Simulation summary

compound, space group, functional, result
intermetallic Mg3Hf4Zr2, #2, HISS, volume of the conventional unit cell (Z = 1) 207.9 Å³
ordered BaSc2OsSn0.5Ge0.5, #129, r2SCAN meta-GGA, unit cell volume (20 atoms) 506.8 Å³; volume per atom 25.34 Å³
HK3MoO5, #9, r2SCAN meta-GGA, volume of the conventional unit cell 681.6 Å³; number of formula units Z 4
V2Cu3Ir3, P-6m2, r2SCAN meta-GGA, unit-cell volume 103.9 Å³; number of atoms in the cell 8
SrAuBi, I41md, r2SCAN meta-GGA, unit cell volume 371.9 Å³; number of atoms in the cell 12
PbHgS2 (lead mercury sulfide), #115, PET-OMat-S (machine-learned potential), volume of the conventional unit cell (4 atoms) 126.1 Å³
BaPtIrSi2 (barium platinum iridium silicide), #119, r2SCAN meta-GGA, cell volume V 211.9 Å³; number of formula units Z 2
NbSe2Te2W, #156, rev-vdW-DF2, conventional cell volume 142.3 Å³; number of formula units Z 1
PtGe2, Pnnm, TPSS, volume of the unit cell 107.1 Å³; number of formula units Z 2; volume per atom 17.85 Å³
intermetallic La12Co5In, #71, r2SCAN meta-GGA, conventional cell volume (36 atoms) 1030 Å³
CaRuZn2, P4/mmm, r2SCAN meta-GGA, unit cell volume (4 atoms) 68.90 Å³; volume per atom 17.23 Å³
intermetallic Co3Pd4, #139, r2SCAN meta-GGA, unit cell volume (14 atoms) 186.5 Å³
MgTiN2, R-3m, r2SCAN meta-GGA, "unit cell volume (hexagonal axes, 12 atoms) 117.0 Å³; volume per atom 9.750 Å³"
GaV4N3, P-6m2, DFT-LDA, volume of the unit cell 75.76 Å³; number of atoms in the cell 8
intermetallic La3Rh2Pt, #148, r2SCAN meta-GGA, unit cell volume (hexagonal axes) 915.5 Å³; number of atoms in the cell 36
B2C2Li, #58, r2SCAN meta-GGA, unit cell volume 89.70 Å³; number of atoms in the cell 10; volume per atom 8.970 Å³
K2ZnCoF6 (potassium zinc cobalt fluoride), #123, r²SCAN+U, unit cell volume 133.4 Å³; number of atoms in the cell 10
Ni5Cu, P-6m2, r2SCAN meta-GGA, unit cell volume (6 atoms) 64.15 Å³
MgSiO3, R32, DFT (PBEsol), volume of the unit cell (hexagonal axes) 261.6 Å³; number of atoms in the cell 30
YbMg4S5, R-3m, r2SCAN meta-GGA, cell volume V (hexagonal axes) 555.3 Å³; number of atoms in the cell 30
Cs3Mn2F9 (cesium manganese fluoride), #8, r²SCAN+U+rVV10, volume of the conventional unit cell (28 atoms) 513.8 Å³
SbTeI (antimony telluroiodide), #156, HSE06+D3(BJ), conventional cell volume (3 atoms) 101.0 Å³; volume per atom 33.67 Å³
BaSi8, R-3m, r2SCAN meta-GGA, unit-cell volume (hexagonal axes) 604.5 Å³; number of atoms in the cell 27
GaBP2, R3m, DFT (PBE), volume of the conventional unit cell (hexagonal axes) 193.0 Å³; number of atoms in the cell 12
intermetallic La2Ni4ZnGa3, #115, r2SCAN meta-GGA, unit cell volume 172.7 Å³; number of formula units Z 1
SrHfF6, R-3m, SevenNet-0 (machine-learned potential), "conventional cell volume (hexagonal axes, Z = 3) 350.5 Å³; volume per atom 14.60 Å³"
tetragonal SrTiO3, I4/mcm, PET-MAD-S 1.6 (machine-learned potential), conventional cell volume (20 atoms) 238.2 Å³
intermetallic Co3Cu, #123, PET-OMat-S (machine-learned potential), unit cell volume (Z = 1) 44.46 Å³
Rb4Pu3HfS8 (rubidium plutonium hafnium sulfide), #166, r²SCAN+rVV10, cell volume V (hexagonal axes) 1304 Å³; number of atoms in the cell 48
intermetallic Ni2AuZn8, #12, r2SCAN meta-GGA, volume of the conventional unit cell 294.6 Å³; number of atoms in the cell 22
WO3 (tungsten trioxide), #173, r²SCAN+U, volume of the conventional unit cell (Z = 6) 357.8 Å³
AlN (aluminum nitride), -, DFT (PBEsol), unit cell volume (4 atoms) 42.14 Å³; volume per atom 10.53 Å³